1. SrBa2TeO6 (space group R-3, No. 148): Boltzmann equation in r2SCAN share of the lattice thermal conductivity that is tunnelling between modes in r2SCAN at 300 K 34.45 %, ratio of the best direction's lattice thermal conductivity to the worst's at 300 K by the Boltzmann equation in r2SCAN 1.04, lattice thermal conductivity in its worst direction at 300 K by the Boltzmann equation in r2SCAN 0.86 W/(m K), mean width of the phonons, as a share of their frequency, in r2SCAN at 300 K 7.1 %, mean lattice thermal conductivity at 300 K by the Boltzmann equation in r2SCAN 0.87 W/(m K)